First-principles data

lead titanium oxide PbTi2O6 (space group #12)
functional: r2SCAN + SOC
remark: The undoped crystal's own electrons and holes change the coefficient by 10 μV/K or more up to 10¹⁸ per cm³ at 900 K, and the second set's often at heavier doping and lower temperature too. Those values hang on the gap, and on giving electrons and holes the same relaxation time. r2SCAN usually makes a gap too narrow. HSE06 gives these bands a gap of 2.24 eV
undoped Seebeck coefficient (best conducting, 900 K): -483 μV/K
undoped Seebeck coefficient (second, 900 K): -468 μV/K
undoped Seebeck coefficient (third, 900 K): -194 μV/K

Na-Pd-Hg compound NaPdHg (space group #74)
functional: r²SCAN
width of hyperbolic range: 0.00 eV
mean interband ε2 from 800 to 2500 nm: 23

SnSb2Te4 (space group #63)
functional: r2SCAN+rVV10
states at the Fermi level per eV per atom of its element (Sn 5s): 0.00
states at the Fermi level per eV per atom of its element (Sn 5p): 0.002
states at the Fermi level per eV per atom of its element (Sb 5s): 0.002
states at the Fermi level per eV per atom of its element (Sb 5p): 0.001
states at the Fermi level per eV per atom of its element (Te 5s): 0.00
states at the Fermi level per eV per atom of its element (Te 5p): 0.006

MnCdH2Cl8 (space group #12)
functional: r2SCAN+U+rVV10
other spins edge below the valence band top: 0.03 eV
other spins edge above the conduction band bottom: 1.70 eV